Calculated properties

We ran r2SCAN on Sr6Mg16Zn7 (space group No. 225) and found that its unit cell volume is 2839 Å³ and its number of formula units Z is 4.
When Ca2TiSiO6 (space group No. 225) is calculated with r2SCAN+D3(BJ), the unit-cell volume (Z = 4) is 403.4 Å³.
We ran r2SCAN+rVV10 on Tl3Sm3HfS8 (space group No. 166) and found that its conventional cell volume (hexagonal axes, Z = 3) is 1239 Å³ and its volume per atom is 27.53 Å³.
When ZnO (zinc monoxide) is calculated with PBE, the unit cell volume (4 atoms) is 49.64 Å³.
We ran r2SCAN on Y2ThIr (space group No. 62) and found that its unit cell volume (Z = 4) is 453.8 Å³.
When Zn2SiTe4 (space group No. 82) is calculated with r2SCAN+rVV10, the cell volume (Z = 2) is 408.7 Å³.
We ran r2SCAN on CuZr3N4 (space group No. 139) and found that its volume of the unit cell (16 atoms) is 187.8 Å³ and its volume per atom is 11.74 Å³.
When Cu2As (space group No. 129) is calculated with r2SCAN, the unit cell volume (Z = 2) is 83.64 Å³.
When Y2Co2ZnSi3 (space group No. 38) is calculated with r2SCAN, the unit cell volume is 258.9 Å³, the number of atoms in the cell is 16 and the volume per atom is 16.18 Å³.
We ran r2SCAN+rVV10 on TlAuS2 (space group No. 15) and found that its unit-cell volume is 402.1 Å³, its number of formula units Z is 4 and its volume per atom is 25.13 Å³.
We ran rVV10 on ReTiMo2Te8 (space group No. 25) and found that its unit-cell volume (12 atoms) is 321.5 Å³.
We ran r2SCAN+D4 on Sb4Se3 (space group No. 166) and found that its volume of the unit cell (hexagonal axes) is 603.3 Å³ and its number of atoms in the cell is 21.
We ran HSE06+D3 on AlGa3S4I4 (space group Cm) and found that its volume of the conventional unit cell (24 atoms) is 729.9 Å³.
When Li2MgBr3Cl (space group No. 38) is calculated with r2SCAN, the unit cell volume is 318.9 Å³ and the number of atoms in the cell is 14.
When corundum-type diindium trioxide is calculated with PET-OMat-S+D3(BJ) (machine-learned potential), the cell volume V (hexagonal axes, Z = 6) is 391.3 Å³.
We ran r2SCAN-L on In4Te3S (space group Fmm2) and found that its cell volume V is 1016 Å³ and its number of formula units Z is 4.